ordered Zn0.5Hg0.5Se0.5Te0.5 (space group R3m)
functional: PBE+D3
unit cell volume (hexagonal axes, 12 atoms): 348.6 Å³
volume per atom: 29.05 Å³

LaBi2Pb (space group P4/mmm)
functional: PET-OMat-S (machine-learned potential)
unit cell volume: 125.9 Å³
number of atoms in the cell: 4
volume per atom: 31.46 Å³

GaAl2P3 (space group C222)
functional: GFN1-xTB (tight binding)
unit cell volume: 522.0 Å³
number of atoms in the cell: 24

Tm6CoBi2 (space group P-62m)
functional: r2SCAN
unit cell volume: 237.4 Å³
number of atoms in the cell: 9
volume per atom: 26.38 Å³

HgCd3STe3 (space group P3m1)
functional: MS-B86bl
unit cell volume: 264.4 Å³
number of formula units Z: 1

YHBr2 (space group P63/mmc)
functional: PBE
unit cell volume: 205.7 Å³
number of atoms in the cell: 8
volume per atom: 25.71 Å³

Al6Ge (space group R-3m)
functional: r2SCAN
unit cell volume (hexagonal axes): 341.7 Å³
number of atoms in the cell: 21

NaLa2TaO6 (space group P21/c)
functional: PBEsol
unit cell volume: 274.0 Å³
number of atoms in the cell: 20

Sn2Te3S (space group Fmm2)
functional: HSE06+D3(BJ)
unit cell volume: 1536 Å³
number of formula units Z: 8

K2PuSnS4 (space group P2/m)
functional: r2SCAN+rVV10
unit cell volume: 210.7 Å³
number of formula units Z: 1

LiI (space group P63mc)
functional: PBE
unit cell volume: 133.6 Å³
number of atoms in the cell: 4
volume per atom: 33.40 Å³

V3Mn4Si (space group Pmmm)
functional: r2SCAN
remark: doubtful
unit cell volume: 106.7 Å³
number of atoms in the cell: 8